Simulation summary

Calculations on RhIr2Ga6 in P-3m1 with r2SCAN yield a bulk elastic modulus of 146 GPa.